Simulation summary

| Compound | Symmetry | Theory | Result |
|---|---|---|---|
| Sr3Rh3As2 | Pnma, No. 62 | r2SCAN | unit cell volume (Z = 4) 723.5 Å³ |
| ordered PbGe0.5Si0.5O4 | I-4, No. 82 | r2SCAN | unit cell volume 262.9 Å³; number of atoms in the cell 24 |
| Ca2WSe5 | C2, No. 5 | r2SCAN | unit cell volume (16 atoms) 480.7 Å³ |
| TaNbPt14 | P-1, No. 2 | r2SCAN | unit cell volume 247.4 Å³; number of formula units Z 1; volume per atom 15.46 Å³ |
| Li6NI3 | I4/m | PBE | unit cell volume (Z = 2) 433.7 Å³ |
| Ta2O5 | Cmmm, No. 65 | PET-OMat-S+D3(BJ) (machine-learned potential) | unit cell volume 196.0 Å³; number of formula units Z 2 |
| Sr2CrRuO6 | R-3, No. 148 | r2SCAN+U+rVV10 | unit cell volume (hexagonal axes, Z = 3) 349.8 Å³ |
| VAs | I41md, No. 109 | r2SCAN | unit cell volume 121.7 Å³; number of atoms in the cell 8 |
| NaCa3Mn4Te8 | R-3m | r2SCAN | unit cell volume (hexagonal axes) 1356 Å³; number of formula units Z 3; volume per atom 28.25 Å³ |
| As2Se3 | C2/m, No. 12 | PBE+D4 | unit cell volume 457.8 Å³; number of formula units Z 4 |
| NaCuAsO4 | P21/c, No. 14 | r2SCAN+U | unit cell volume 672.0 Å³; number of atoms in the cell 56 |
| ordered Mg0.5Cd1.5Cu3Ga | P3m1, No. 156 | r2SCAN | unit cell volume 176.6 Å³; number of atoms in the cell 12; volume per atom 14.72 Å³ |
| SrAgBi | P63/mmc, No. 194 | r2SCAN | unit cell volume 181.6 Å³; number of atoms in the cell 6; volume per atom 30.26 Å³ |
| BaMgZn2Al2 | P-3m1, No. 164 | r2SCAN | unit cell volume (Z = 1) 137.2 Å³ |
| Sc5As2Se4 | C2/m, No. 12 | r2SCAN+rVV10 | unit cell volume (Z = 2) 480.7 Å³ |
| LuBiSe3 | Fddd, No. 70 | r2SCAN+rVV10 | unit cell volume 2346 Å³; number of formula units Z 16 |
| Cu2HgSnSe2S2 | Fmm2, No. 42 | PBEsol | unit cell volume (32 atoms) 721.9 Å³ |
| K2PdP2 | Cmcm, No. 63 | r2SCAN+rVV10 | unit cell volume 514.2 Å³; number of formula units Z 4 |
| CdTiTeO6 | P312, No. 149 | r2SCAN+rVV10 | unit cell volume 109.4 Å³; number of atoms in the cell 9; volume per atom 12.16 Å³ |
| In6P3NSb2 | P3m1 | PET-MAD-S 1.6 (machine-learned potential) | unit cell volume 319.5 Å³; number of formula units Z 1; volume per atom 26.62 Å³ |
| Sc6Ta2C7 | Fm-3m, No. 225 | r2SCAN | unit cell volume (Z = 4) 768.0 Å³ |
| RuMo | P-6m2, No. 187 | PET-OMat-S (machine-learned potential) | unit cell volume 29.47 Å³; number of formula units Z 1 |
| In3S4 | Fd-3m, No. 227 | SevenNet-0 (machine-learned potential) | unit cell volume (56 atoms) 1418 Å³ |
| Cu3TaS3Te | R3m | LDA | unit cell volume (hexagonal axes, 24 atoms) 489.6 Å³ |